Computed values

Formula	Symmetry	Functional	Bare intraband plasma frequency ħω_p [eV]	Unscreened plasma energy (minimum over polarisation directions) [eV]	Lowest plasmon energy [eV]	αs (opaque sample) [%]	Daylight transmittance of a 10 nm film [%]	Energy width ΔE of the hyperbolic window [eV]
GaNi₃Y₂Si₄	P4̄m2	r2SCAN	4.69	2.82	17.14	46	25	0.00